{"formula": "C6H4N4O3Zn", "sg": "P2_1/c, #14", "case": "vacant H site, Wyckoff 4e, x = 0.47, y = 0.63, z = 0.23", "xc": "r2SCAN+rVV10 with HSE06 band edges", "remark": "further charges may be stable", "zero-phonon line energy E_ZPL for capture of a hole by the defect with charge 0 [eV]": 2.35, "relaxation energy for hole capture in charge state 0 [eV]": 1.68, "average phonon energy for hole capture in charge state 0 [meV]": 58, "classical activation barrier to radiationless hole capture at a centre of charge 0 [eV]": 0.07}